Computed values

* rhombohedral MgZrN<sub>2</sub> in R-3m, Nb<sub>Zr</sub> defect: DD-RSH-CAM transition level above valence band (+1/0) 2.23 eV, transition level below conduction band (+1/0) 0.00 eV
* orthorhombic CuHgSeBr in Pmma, Cu<sub>Hg</sub> defect, 2f site at (0.25, 0.5, 0.72): r2SCAN+rVV10 with HSE06 band edges transition level above valence band (0/-1) 0.91 eV, transition level below conduction band (0/-1) 0.91 eV
* alpha-quartz GeO2 in P3121, Hf on Ge's site next to Hf on Ge's site: PBE0 transition level above valence band (+1/0) 1.24 eV
* trigonal Mg<sub>2</sub>SeS in P3m1, Mn<sub>Mg</sub> defect, Wyck. 1b, frac. coords. 1/3 2/3 0.48: r2SCAN with HSE06 band edges transition level above valence band (+1/0) 0.52 eV, transition level below conduction band (+1/0) 3.34 eV